compound, symmetry, method, "superconducting temperature by isotropic Eliashberg theory, with spin-orbit coupling [K]"
TiAl3-type Pd3Tl, I4/mmm, "isotropic Eliashberg theory in PBEsol, with spin-orbit coupling", 0.0